First-principles data

Crystal  Symmetry  Method  Result
AgPtCu  P4/nmm  MACE-MPA-0 (machine-learned potential)  unit cell volume (Z = 2) 90.86 Å³; volume per atom 15.14 Å³
Ta₃WMo₃  R3m  PBEsol  unit cell volume (hexagonal axes) 341.3 Å³; number of formula units Z 3; volume per atom 16.25 Å³
BaMg4Ga2Pb  P4/mmm  LDA  unit cell volume (8 atoms) 197.4 Å³
MgVO3  R-3  r²SCAN+rVV10  unit cell volume (hexagonal axes) 297.0 Å³; number of formula units Z 6
Hf₂ZrCN₂  P3m1  HSE06  unit cell volume (Z = 1) 72.09 Å³; volume per atom 12.02 Å³
CaCuO₂  P4/mmm  PBEsol+D4  unit cell volume (Z = 1) 45.21 Å³
BaAg₂SnSe₄  I222  r2SCAN  unit cell volume 457.8 Å³; number of formula units Z 2
Mg₂InNbN₄  I4̄2m  r²SCAN+rVV10  unit cell volume (Z = 2) 218.2 Å³
RbTeS₂  P1  PBEsol  unit cell volume (Z = 2) 256.6 Å³
MoO₂  I4₁/amd  r²SCAN+U  unit cell volume 155.4 Å³; number of formula units Z 4
In3AlAs4  Pmm2  HISS  unit cell volume (8 atoms) 211.5 Å³
Ba2CaSeO6  Fm-3m  PBEsol  unit cell volume 544.8 Å³; number of formula units Z 4
Sm₂NiPtO₆  P2₁/c  PBE+U  unit cell volume (20 atoms) 243.6 Å³
TaPtS₃Se  P3m1  r²SCAN+rVV10  unit cell volume 120.7 Å³; number of formula units Z 1; volume per atom 20.12 Å³
YbZnPb  P6₃mc  MACE-MPA-0 (machine-learned potential)  unit cell volume 151.1 Å³; number of formula units Z 2
cation-ordered rock-salt Li₃NbO₄  -  HSE06  unit cell volume (Z = 8) 589.4 Å³; volume per atom 9.210 Å³